Calculated properties

Au3Mo [Fm-3m]; MACE-MPA-0 (machine-learned potential) (remark: not the ground state; doubtful: the cell and its end members may not have kept one structure); energy of mixing from Mo and Au in the Im-3m structure 347.6 meV/atom